Zn2SbBr in I-42d, No. 122 | r2SCAN+rVV10 | absolute value of the nuclear quadrupole coupling constant of antimony: 13.3 MHz | position of the highest-frequency peak in the antimony NQR spectrum: 3.98 MHz | electric field gradient Vzz at Br: 2.99 ×10²¹ V/m² | (Vxx − Vyy)/Vzz at the Br site: 0.00 | absolute value of the nuclear quadrupole coupling constant of bromine: 22.3 MHz | position of the highest-frequency peak in the bromine NQR spectrum: 11.2 MHz
Ca2AlWO6 in P21/c, No. 14 | r2SCAN+U | absolute value of the nuclear quadrupole coupling constant of aluminum: 5.77 MHz | position of the highest-frequency peak in the aluminum NQR spectrum: 1.72 MHz | electric field gradient Vzz at W: 11.3 ×10²¹ V/m² | (Vxx − Vyy)/Vzz at the W site: 0.19